DFT results

SrSb2Se4 in Cmcm by r2SCAN+rVV10 → volume 28 Å³ per atom
Ca2Nb2O7 (calcium niobium oxide) in Fd-3m, hole carriers by r2SCAN + SOC → Seebeck coefficient at 300 K (doping 1e+18 per cm³) 693 μV/K, Seebeck coefficient at 300 K (doping 1e+19 per cm³) 495 μV/K, Seebeck coefficient at 300 K (doping 1e+20 per cm³) 301 μV/K, Seebeck coefficient at 300 K (doping 1e+21 per cm³) 130 μV/K
Mg3HgTe4 in P-43m, at 300 K by r2SCAN+rVV10 → cubic forces at classical thermal displacements percent of harmonic 24, four phonon percent of heat carrying phonons scattering 27, tunnelling percent of conductivity 4
Cs2KInBi2 in Ibam by r2SCAN+rVV10 → distance to the next valence band 0.03 eV